r2SCAN gives the (001) facet of monoclinic Ca₄Ni₃C₅ (space group C2/m) (Ca-terminated, with C beneath) an electron work function of 1.7 eV.
HSE06 predicts that the (10-10) surface of AuCrTe2 (space group R-3m) (4.6 Å film) has an electron work function of 4.9 eV.
r2SCAN predicts that the (001) surface of alpha-ThSi2-type LaGe2 (space group I41/amd) (ending in Ge over La) has an electron work function of 4.2 eV.
r2SCAN predicts that the (100) facet of orthorhombic Sc₅WRu₆ (space group Cmmm) (Sc₅WRu₆-terminated, with Sc₅WRu₆ beneath) has an electron work function of 4.1 eV.
r2SCAN predicts that the (100) facet of vysotskite (palladium monosulfide) (space group P4₂/m) (Pd-terminated, with 2 S beneath) has an electron work function of 5.7 eV.
r2SCAN gives the (101̄1) facet of rhombohedral Hf₆InN (space group R3̄) (terminated by a half-occupied layer of In, with Hf beneath) an electron work function of 3.8 eV.
r2SCAN predicts that the (010) facet of orthorhombic Sr₅Pd₄S (space group Immm) has an electron work function of 2.5 eV.
r2SCAN gives the (111) facet of cubic TmBe₁₃ (space group Fm3̄c) (terminated by 3 Be, with Be beneath) an electron work function of 4.6 eV.
r2SCAN gives the (112) surface of CaIrSn2 (space group Cmcm) an electron work function of 3.9 eV.
r2SCAN gives the (011̄3) facet of trigonal Hf₃TaBe₄Ge₄ (space group P3̄m1) an electron work function of 4.4 eV.
r2SCAN predicts that the (103) surface of MoSi2-type Ti2Zn (space group I4/mmm) (ending in Ti2Zn over Ti2Zn) has an electron work function of 4.4 eV.
r2SCAN gives the (102) facet of tetragonal CoPd₃ (space group P4/mmm) (Pd-terminated, with CoPd beneath) an electron work function of 4.9 eV.